Calculated properties

Q: What does DFT (r2SCAN) give for cubic CaSr₇ in Fm3̄m?
A: The reflectivity at 450 nm is 57 %, the reflectivity at 550 nm is 74 %, the reflectivity at 633 nm is 73 % and the reflectivity at 650 nm is 72 %.